DFT results

When WCoB (Pnma, #62) is calculated with DFT-r2SCAN, the elastic constant (C44) is 257 GPa, the elastic constant (C55) is 209 GPa and the elastic constant (C66) is 256 GPa.
When InSb2Se (C2/m, #12) is calculated with r2SCAN+rVV10, the elastic constant (C44) is 25.4 GPa, the elastic constant (C55) is 11.6 GPa, the elastic constant (C66) is 7.0 GPa, the elastic constant (C15) is 13.9 GPa, the elastic constant (C25) is 1.0 GPa and the elastic constant (C35) is 7.9 GPa.
We ran DFT-r2SCAN on MgZr4 (I4/m, #87) and found that its elastic constant (C11) is 116 GPa, its elastic constant (C12) is 52.7 GPa, its elastic constant (C13) is 68.3 GPa, its elastic constant (C33) is 110 GPa, its elastic constant (C44) is 50.7 GPa and its elastic constant (C66) is 45.6 GPa.
We ran DFT-r2SCAN on Li3AlAs2 (Ibam) and found that its elastic constant (C44) is 6.0 GPa, its elastic constant (C55) is 35.2 GPa and its elastic constant (C66) is 25.1 GPa.
We ran DFT-r2SCAN on La2NiGa2 (C2/m) and found that its elastic constant (C11) is 99.0 GPa, its elastic constant (C12) is 50.2 GPa, its elastic constant (C13) is 40.0 GPa, its elastic constant (C22) is 62.5 GPa, its elastic constant (C23) is 53.5 GPa and its elastic constant (C33) is 98.8 GPa.
We ran DFT-r2SCAN on La2NiZn3 (Pmm2, #25) (remark: elastically unstable) and found that its elastic constant (C11) is 62.8 GPa, its elastic constant (C12) is 45.8 GPa, its elastic constant (C13) is 50.9 GPa, its elastic constant (C22) is 105 GPa, its elastic constant (C23) is 61.3 GPa and its elastic constant (C33) is 103 GPa.
When β-tellurium(I) iodide (C2/m, #12) is calculated with r2SCAN+rVV10, the elastic constant (C44) is 3.9 GPa, the elastic constant (C55) is 9.7 GPa, the elastic constant (C66) is 10.1 GPa, the elastic constant (C15) is -0.7 GPa, the elastic constant (C25) is -2.7 GPa and the elastic constant (C35) is 9.3 GPa.
We ran DFT-r2SCAN on ScTaSi2O8 (I-4m2) and found that its elastic constant (C11) is 440 GPa, its elastic constant (C12) is 78.1 GPa, its elastic constant (C13) is 158 GPa, its elastic constant (C33) is 510 GPa, its elastic constant (C44) is 116 GPa and its elastic constant (C66) is 60.4 GPa.
When Ba2AgZn3Sn4 (P-4m2, #115) is calculated with DFT-r2SCAN, the elastic constant (C11) is 76.8 GPa, the elastic constant (C12) is 35.5 GPa, the elastic constant (C13) is 38.5 GPa, the elastic constant (C33) is 83.2 GPa, the elastic constant (C44) is 26.8 GPa and the elastic constant (C66) is 28.8 GPa.
When chalcostibite copper antimony disulphide is calculated with r2SCAN+rVV10, the elastic constant (C44) is 28.9 GPa, the elastic constant (C55) is 27.3 GPa and the elastic constant (C66) is 31.7 GPa.
When MoO(PO4) (P4/n) is calculated with r2SCAN+U+rVV10, the elastic constant (C11) is 238 GPa, the elastic constant (C12) is 4.4 GPa, the elastic constant (C13) is 34.2 GPa, the elastic constant (C33) is 68.8 GPa, the elastic constant (C44) is 46.5 GPa and the elastic constant (C66) is 57.6 GPa.
We ran r2SCAN+rVV10 on CuInSiTe4 (I-4, #82) and found that its elastic constant (C11) is 53.8 GPa, its elastic constant (C12) is 18.3 GPa, its elastic constant (C13) is 29.9 GPa, its elastic constant (C33) is 46.4 GPa, its elastic constant (C44) is 28.1 GPa and its elastic constant (C66) is 19.2 GPa.
When Re4Al11 (P-1, #2) is calculated with DFT-r2SCAN, the elastic constant (C24) is 9.4 GPa, the elastic constant (C25) is 3.3 GPa, the elastic constant (C26) is -3.9 GPa, the elastic constant (C34) is 1.3 GPa, the elastic constant (C35) is 6.8 GPa and the elastic constant (C36) is -18.4 GPa.
We ran r2SCAN+rVV10 on Al4SnSe7 (Pc, #7) and found that its elastic constant (C44) is 16.7 GPa, its elastic constant (C55) is 11.0 GPa, its elastic constant (C66) is 13.9 GPa, its elastic constant (C15) is -0.1 GPa, its elastic constant (C25) is -0.5 GPa and its elastic constant (C35) is -4.0 GPa.
When ScZr2P2 (P4/mbm) is calculated with DFT-r2SCAN, the elastic constant (C11) is 236 GPa, the elastic constant (C12) is 70.7 GPa, the elastic constant (C13) is 79.1 GPa, the elastic constant (C33) is 258 GPa, the elastic constant (C44) is 103 GPa and the elastic constant (C66) is 89.1 GPa.
When CaGe(PO4)2 (C2/c) is calculated with DFT-r2SCAN, the elastic constant (C11) is 110 GPa, the elastic constant (C12) is 52.1 GPa, the elastic constant (C13) is 35.0 GPa, the elastic constant (C22) is 275 GPa, the elastic constant (C23) is 92.6 GPa and the elastic constant (C33) is 174 GPa.
We ran DFT-r2SCAN on KNi2S2 (I4/mmm, #139) and found that its elastic constant (C11) is 107 GPa, its elastic constant (C12) is 30.5 GPa, its elastic constant (C13) is 25.9 GPa, its elastic constant (C33) is 70.4 GPa, its elastic constant (C44) is 22.8 GPa and its elastic constant (C66) is 41.3 GPa.
We ran r2SCAN+U on MgTi8O16 (P1) and found that its elastic constant (C44) is 70.9 GPa, its elastic constant (C55) is 75.5 GPa, its elastic constant (C66) is 85.4 GPa, its elastic constant (C14) is -7.5 GPa, its elastic constant (C15) is -2.0 GPa and its elastic constant (C16) is -23.0 GPa.
When C16H12CoN8 (P-1, #2) is calculated with r2SCAN+rVV10, the elastic constant (C44) is 12.7 GPa, the elastic constant (C55) is 8.9 GPa, the elastic constant (C66) is 15.6 GPa, the elastic constant (C14) is 8.4 GPa, the elastic constant (C15) is 1.8 GPa and the elastic constant (C16) is 9.4 GPa.
We ran DFT-r2SCAN on Ca4Ti3SnSi4O20 (P-1, #2) and found that its elastic constant (C11) is 243 GPa, its elastic constant (C12) is 101 GPa, its elastic constant (C13) is 88.9 GPa, its elastic constant (C22) is 240 GPa, its elastic constant (C23) is 73.3 GPa and its elastic constant (C33) is 238 GPa.
When ZnBeS2 (Pmc21, #26) is calculated with DFT-r2SCAN, the elastic constant (C44) is 42.0 GPa, the elastic constant (C55) is 40.7 GPa and the elastic constant (C66) is 45.9 GPa.
When NdZn3 (Pnma, #62) is calculated with DFT-r2SCAN, the elastic constant (C44) is 34.0 GPa, the elastic constant (C55) is 36.0 GPa and the elastic constant (C66) is 45.5 GPa.
When Gd2S3-type yttrium(III) oxide (Pnma, #62) is calculated with DFT-r2SCAN, the elastic constant (C11) is 268 GPa, the elastic constant (C12) is 97.5 GPa, the elastic constant (C13) is 118 GPa, the elastic constant (C22) is 354 GPa, the elastic constant (C23) is 86.9 GPa and the elastic constant (C33) is 203 GPa.
When BaIn3Bi2 (C2/m, #12) is calculated with r2SCAN+rVV10, the elastic constant (C46) is 3.7 GPa.